Formula; Symmetry; Case; Theory; Remark; Result
monoclinic RbTaO3; C2/m; interstitial O; r2SCAN with HSE06 band edges; -; zero-phonon line for hole capture in charge state -2 2.66 eV
Sr4Se3S; P4/mmm; N on S's site; r2SCAN+rVV10 with HSE06 band edges; -; "zero-phonon line for electron capture in charge state 0 1.60 eV; relaxation energy E_rel (electron capture, initial charge 0) 0.73 eV; average phonon energy ⟨ħω⟩ for electron trapping at a defect of charge 0 17 meV; Huang–Rhys factor (lower bound) for electron capture in the 0 charge state 42.5; classical nonradiative multiphonon (NMP) barrier for electron capture in charge state 0 0.26 eV; free-to-bound emission peak (radiative electron capture, initial q = 0) 0.87 eV"
K2AgSb3O9; Pn-3; substitutional Cr impurity at the Sb site (Cr_Sb); r2SCAN with HSE06 band edges; -; "zero-phonon line for hole capture in charge state -1 1.62 eV; reorganisation energy λ for hole capture by a centre of charge -1 0.50 eV; PL peak position for radiative hole capture by the -1 charge state 1.12 eV"
open-framework Si (Si24); Cmcm; interstitial Si; r2SCAN with HSE06 band edges; -; "zero-phonon line for electron capture in charge state +1 0.60 eV; relaxation energy E_rel (electron capture, initial charge +1) 0.09 eV; free-to-bound emission peak (radiative electron capture, initial q = +1) 0.50 eV; emission bandwidth at 300 K for electron capture by a center of charge +1 0.18 eV"
thallium bismuth disulfide; R-3m; antisite S on the Bi sublattice (S_Bi); r2SCAN+rVV10 with HSE06 band edges; -; "zero-phonon line for electron capture in charge state 0 0.63 eV; relaxation energy E_rel (electron capture, initial charge 0) 0.27 eV; average phonon energy ⟨ħω⟩ for electron trapping at a defect of charge 0 23 meV; Huang–Rhys factor (lower bound) for electron capture in the 0 charge state 11.8; classical nonradiative multiphonon (NMP) barrier for electron capture in charge state 0 0.12 eV; free-to-bound emission peak (radiative electron capture, initial q = 0) 0.36 eV"
BiCuOSe; P4/nmm; Cu on Bi's site; r2SCAN with HSE06 band edges; further charges may be stable; "zero-phonon line for hole capture in charge state -2 0.76 eV; reorganisation energy λ for hole capture by a centre of charge -2 0.24 eV; PL peak position for radiative hole capture by the -2 charge state 0.52 eV"
3C-SiC; F-43m; interstitial Ni; HSE06 hybrid DFT; further charges may be stable; "zero-phonon line for electron capture in charge state +1 1.57 eV; relaxation energy E_rel (electron capture, initial charge +1) 0.32 eV; average phonon energy ⟨ħω⟩ for electron trapping at a defect of charge +1 94 meV; Huang–Rhys factor (lower bound) for electron capture in the +1 charge state 3.4; classical nonradiative multiphonon (NMP) barrier for electron capture in charge state +1 1.22 eV; free-to-bound emission peak (radiative electron capture, initial q = +1) 1.25 eV"
Cd2TeSe; P-4m2; native Te interstitial (Te_i); r2SCAN+rVV10 with HSE06 band edges; -; "zero-phonon line for electron capture in charge state +1 1.04 eV; relaxation energy E_rel (electron capture, initial charge +1) 0.30 eV; average phonon energy ⟨ħω⟩ for electron trapping at a defect of charge +1 14 meV; Huang–Rhys factor (lower bound) for electron capture in the +1 charge state 21.7; classical nonradiative multiphonon (NMP) barrier for electron capture in charge state +1 0.47 eV; free-to-bound emission peak (radiative electron capture, initial q = +1) 0.75 eV"
MgZn3S4; P-43m; substitutional Ni impurity at the Mg site (Ni_Mg); r2SCAN with HSE06 band edges; -; "zero-phonon line for hole capture in charge state -1 2.56 eV; reorganisation energy λ for hole capture by a centre of charge -1 0.29 eV; average phonon energy ⟨ħω⟩ for hole trapping at a defect of charge -1 27 meV; S (Huang–Rhys, lower bound) for h⁺ capture at q = -1 11.0; classical energy barrier for hole capture by multiphonon emission at charge -1 4.39 eV; PL peak position for radiative hole capture by the -1 charge state 2.27 eV"
BaLa2PtO5; P4/mbm; native O interstitial (O_i); r2SCAN with HSE06 band edges; further charges may be stable; "zero-phonon line for hole capture in charge state -2 2.32 eV; reorganisation energy λ for hole capture by a centre of charge -2 0.79 eV; average phonon energy ⟨ħω⟩ for hole trapping at a defect of charge -2 40 meV; S (Huang–Rhys, lower bound) for h⁺ capture at q = -2 19.5; classical energy barrier for hole capture by multiphonon emission at charge -2 0.75 eV; PL peak position for radiative hole capture by the -2 charge state 1.54 eV"
zinc metavanadate; Pbcn; Zn monovacancy (v_Zn); r2SCAN with HSE06 band edges; further charges may be stable; "zero-phonon line for electron capture in charge state +2 1.90 eV; relaxation energy E_rel (electron capture, initial charge +2) 0.94 eV; free-to-bound emission peak (radiative electron capture, initial q = +2) 0.96 eV; emission bandwidth at 300 K for electron capture by a center of charge +2 0.63 eV"
MgAl2S4; Pnma; Al on S's site, site 4c at 0.07 0.25 0.77; r2SCAN with HSE06 band edges; further charges may be stable; "zero-phonon line for hole capture in charge state +1 2.07 eV; reorganisation energy λ for hole capture by a centre of charge +1 0.79 eV; average phonon energy ⟨ħω⟩ for hole trapping at a defect of charge +1 35 meV; S (Huang–Rhys, lower bound) for h⁺ capture at q = +1 22.6; classical energy barrier for hole capture by multiphonon emission at charge +1 0.51 eV; PL peak position for radiative hole capture by the +1 charge state 1.27 eV"
SrLaInO4; Pca21; substitutional Li impurity at the Sr site (Li_Sr); r2SCAN with HSE06 band edges; -; "zero-phonon line for electron capture in charge state 0 3.38 eV; relaxation energy E_rel (electron capture, initial charge 0) 1.14 eV; average phonon energy ⟨ħω⟩ for electron trapping at a defect of charge 0 44 meV; Huang–Rhys factor (lower bound) for electron capture in the 0 charge state 25.9; classical nonradiative multiphonon (NMP) barrier for electron capture in charge state 0 1.10 eV; free-to-bound emission peak (radiative electron capture, initial q = 0) 2.24 eV"
chalcopyrite magnesium silicon arsenide; -; substitutional Ni impurity at the Mg site (Ni_Mg); r2SCAN with HSE06 band edges; -; "zero-phonon line for hole capture in charge state -1 1.06 eV; reorganisation energy λ for hole capture by a centre of charge -1 0.18 eV; average phonon energy ⟨ħω⟩ for hole trapping at a defect of charge -1 26 meV; S (Huang–Rhys, lower bound) for h⁺ capture at q = -1 7.0; classical energy barrier for hole capture by multiphonon emission at charge -1 1.09 eV; PL peak position for radiative hole capture by the -1 charge state 0.88 eV"
ZnAu2F8; P21/c; substitutional Al impurity at the Zn site (Al_Zn); r2SCAN with HSE06 band edges; further charges may be stable; "zero-phonon line for hole capture in charge state 0 2.68 eV; reorganisation energy λ for hole capture by a centre of charge 0 0.32 eV; average phonon energy ⟨ħω⟩ for hole trapping at a defect of charge 0 66 meV; S (Huang–Rhys, lower bound) for h⁺ capture at q = 0 4.9; classical energy barrier for hole capture by multiphonon emission at charge 0 4.32 eV; PL peak position for radiative hole capture by the 0 charge state 2.36 eV"
Y2Se3; Fddd; Mn on Y's site, site 16g at 0.12 0.12 0.04; r2SCAN+rVV10 with HSE06 band edges; -; "zero-phonon line for electron capture in charge state 0 1.15 eV; relaxation energy E_rel (electron capture, initial charge 0) 0.47 eV; average phonon energy ⟨ħω⟩ for electron trapping at a defect of charge 0 21 meV; Huang–Rhys factor (lower bound) for electron capture in the 0 charge state 22.0; classical nonradiative multiphonon (NMP) barrier for electron capture in charge state 0 0.25 eV; free-to-bound emission peak (radiative electron capture, initial q = 0) 0.68 eV"
lanthanum dititanate; P21; native Ti interstitial (Ti_i); r2SCAN with HSE06 band edges; further charges may be stable; "zero-phonon line for hole capture in charge state +3 3.59 eV; reorganisation energy λ for hole capture by a centre of charge +3 0.75 eV; average phonon energy ⟨ħω⟩ for hole trapping at a defect of charge +3 75 meV; PL peak position for radiative hole capture by the +3 charge state 2.84 eV"
Ba2P2TeO9; P-1; substitutional N impurity at the O site (N_O), 2i Wyckoff site with reduced coordinates (0.47, 0.7, 0.81); r2SCAN with HSE06 band edges; -; "zero-phonon line for electron capture in charge state 0 3.55 eV; relaxation energy E_rel (electron capture, initial charge 0) 1.44 eV; average phonon energy ⟨ħω⟩ for electron trapping at a defect of charge 0 65 meV; Huang–Rhys factor (lower bound) for electron capture in the 0 charge state 22.2; classical nonradiative multiphonon (NMP) barrier for electron capture in charge state 0 0.77 eV; free-to-bound emission peak (radiative electron capture, initial q = 0) 2.11 eV"
Tm6UO12; R-3; Nb on U's site; r2SCAN with HSE06 band edges; -; "zero-phonon line for electron capture in charge state 0 2.79 eV; relaxation energy E_rel (electron capture, initial charge 0) 1.19 eV; average phonon energy ⟨ħω⟩ for electron trapping at a defect of charge 0 47 meV; Huang–Rhys factor (lower bound) for electron capture in the 0 charge state 25.2; classical nonradiative multiphonon (NMP) barrier for electron capture in charge state 0 0.54 eV; free-to-bound emission peak (radiative electron capture, initial q = 0) 1.60 eV"
BaDy2PdO5; P4/mbm; Pd monovacancy (V_Pd); r2SCAN with HSE06 band edges; further charges may be stable; "zero-phonon line for electron capture in charge state -1 3.08 eV; relaxation energy E_rel (electron capture, initial charge -1) 1.03 eV; average phonon energy ⟨ħω⟩ for electron trapping at a defect of charge -1 59 meV; Huang–Rhys factor (lower bound) for electron capture in the -1 charge state 17.5; classical nonradiative multiphonon (NMP) barrier for electron capture in charge state -1 1.02 eV; free-to-bound emission peak (radiative electron capture, initial q = -1) 2.05 eV"
roterbärite (BiCuPdSe3); -; antisite Pd on the Cu sublattice (Pd_Cu); r2SCAN with HSE06 band edges; -; "zero-phonon line for electron capture in charge state +1 0.56 eV; relaxation energy E_rel (electron capture, initial charge +1) 0.09 eV; free-to-bound emission peak (radiative electron capture, initial q = +1) 0.47 eV; emission bandwidth at 300 K for electron capture by a center of charge +1 0.16 eV"
C16H8F4N2S2; P21/c; O on F's site, site 4e at 0.17 0.05 0.11; r2SCAN+rVV10 with HSE06 band edges; -; "zero-phonon line for electron capture in charge state 0 1.98 eV; relaxation energy E_rel (electron capture, initial charge 0) 0.25 eV; average phonon energy ⟨ħω⟩ for electron trapping at a defect of charge 0 128 meV; classical nonradiative multiphonon (NMP) barrier for electron capture in charge state 0 2.95 eV; free-to-bound emission peak (radiative electron capture, initial q = 0) 1.73 eV; emission bandwidth at 300 K for electron capture by a center of charge 0 0.43 eV"
La4Si2O7Se3; I41/amd; O monovacancy (V_O), 16h site at (0, 0.03, 0.17); r2SCAN with HSE06 band edges; further charges may be stable; "zero-phonon line for hole capture in charge state +1 1.75 eV; reorganisation energy λ for hole capture by a centre of charge +1 0.60 eV; average phonon energy ⟨ħω⟩ for hole trapping at a defect of charge +1 36 meV; S (Huang–Rhys, lower bound) for h⁺ capture at q = +1 17.0; classical energy barrier for hole capture by multiphonon emission at charge +1 0.54 eV; PL peak position for radiative hole capture by the +1 charge state 1.15 eV"
Al2Sn(BO3)2F2; I41/amd; F monovacancy (V_F); r2SCAN with HSE06 band edges; -; "zero-phonon line for hole capture in charge state 0 3.98 eV; reorganisation energy λ for hole capture by a centre of charge 0 2.16 eV; average phonon energy ⟨ħω⟩ for hole trapping at a defect of charge 0 64 meV; S (Huang–Rhys, lower bound) for h⁺ capture at q = 0 33.8; classical energy barrier for hole capture by multiphonon emission at charge 0 0.38 eV; PL peak position for radiative hole capture by the 0 charge state 1.82 eV"
α-cristobalite GeO2; P41212; interstitial Ge; r2SCAN with HSE06 band edges; further charges may be stable; "zero-phonon line for hole capture in charge state 0 3.70 eV; reorganisation energy λ for hole capture by a centre of charge 0 1.34 eV; average phonon energy ⟨ħω⟩ for hole trapping at a defect of charge 0 46 meV; classical energy barrier for hole capture by multiphonon emission at charge 0 1.04 eV; PL peak position for radiative hole capture by the 0 charge state 2.36 eV; FWHM at 300 K of the luminescence from hole capture by a centre of charge 0 0.69 eV"
hexagonal zinc metatitanate; -; native Zn interstitial (Zn_i); r2SCAN with HSE06 band edges; further charges may be stable; "zero-phonon line for hole capture in charge state 0 3.88 eV; reorganisation energy λ for hole capture by a centre of charge 0 0.45 eV; average phonon energy ⟨ħω⟩ for hole trapping at a defect of charge 0 63 meV; PL peak position for radiative hole capture by the 0 charge state 3.43 eV"
Nb2O2(SO4)3; Pna21; substitutional C impurity at the O site (C_O), Wyckoff position 4a (0.21, 0.47, 0.04); r2SCAN with HSE06 band edges; -; zero-phonon line for electron capture in charge state +2 2.80 eV